DFT results

trigonal NbMoN (space group #157) was studied in r²SCAN, where its unit cell volume (9 atoms) equals 115.6 Å³.
Within r²SCAN, Sc4Zn3Al (space group R-3m) is found to have a unit cell volume (hexagonal axes) of 449.0 Å³ and a number of atoms in the cell of 24.
Within r²SCAN, monoclinic MgK2SiTeSe3 (space group #8) is found to have a unit cell volume (Z = 2) of 456.9 Å³.
Within HSE06, trigonal Fr3HCl2 (space group #164) is found to have a unit cell volume (Z = 1) of 257.4 Å³.
Within PET-OMAD-S (machine-learned potential), monoclinic W2Ti2Si3Ge (space group #6) is found to have a unit cell volume of 118.8 Å³ and a number of formula units Z of 1.
Within r²SCAN, Li3Co2(PO4)(P2O7) (space group P1) is found to have a unit cell volume of 227.6 Å³ and a number of atoms in the cell of 19.
corundum-type Ti2O3 (space group R-3c) was studied in PBEsol, where its unit cell volume (hexagonal axes, Z = 6) equals 305.8 Å³.
Within r2SCAN+rVV10, monoclinic C10H2I2O2S2 (space group #14) is found to have a unit cell volume (Z = 2) of 573.1 Å³.
Within r²SCAN, hexagonal LaZnGe (space group #194) is found to have a unit cell volume of 138.9 Å³ and a number of formula units Z of 2.
Within r²SCAN, trigonal BaMnWO6 (space group #149) is found to have a unit cell volume of 129.8 Å³, a number of formula units Z of 1 and a volume per atom of 14.42 Å³.
LiBiS2 (space group I41/amd) was studied in r2SCAN+rVV10, where its unit cell volume (32 atoms) equals 681.3 Å³.
monoclinic Ag2Sn2SiGeSe8 (space group #5) was studied in PBEsol, where its unit cell volume equals 786.1 Å³ and its number of formula units Z equals 2.
Within PET-MAD-S 1.6 (machine-learned potential), cubic TiIrZnAl (space group #216) is found to have a unit cell volume (Z = 4) of 229.9 Å³.
Within r2SCAN+rVV10, triclinic Mg2Ga2PN5 (space group #1) is found to have a unit cell volume of 441.2 Å³, a number of formula units Z of 4 and a volume per atom of 11.03 Å³.
Within MACE-MPA-0 (machine-learned potential), monoclinic La4NiPt3Si4 (space group #5) is found to have a unit cell volume of 530.2 Å³, a number of atoms in the cell of 24 and a volume per atom of 22.09 Å³.
TaMoInC (space group P-3m1) was studied in SCAN, where its unit cell volume equals 119.3 Å³, its number of atoms in the cell equals 8 and its volume per atom equals 14.92 Å³.
Within r²SCAN, orthorhombic Cr8B (space group #63) is found to have a unit cell volume of 425.9 Å³, a number of atoms in the cell of 36 and a volume per atom of 11.83 Å³.
NbCoSn (space group F-43m) was studied in PBEsol, where its unit cell volume (Z = 4) equals 204.5 Å³.
Within r²SCAN, Na2HI (space group P4/nmm) is found to have a unit cell volume (8 atoms) of 188.3 Å³.
tetragonal Tl2FeGeTe4 (space group #121) was studied in PET-OMat-S (machine-learned potential), where its unit cell volume equals 517.2 Å³ and its number of atoms in the cell equals 16.
orthorhombic CdGa2Pb2 (space group #65) was studied in PBE+D3(BJ), where its unit cell volume (Z = 2) equals 256.4 Å³.
Within PBE+U, orthorhombic Y2MnO4 (space group #64) is found to have a unit cell volume (28 atoms) of 386.1 Å³.
RbLuO2 (space group R-3m) was studied in r2SCAN+rVV10, where its unit cell volume (hexagonal axes) equals 192.1 Å³ and its number of atoms in the cell equals 12.
Ti2PSe2 (space group P63/mmc) was studied in r²SCAN, where its unit cell volume equals 199.1 Å³, its number of formula units Z equals 2 and its volume per atom equals 19.91 Å³.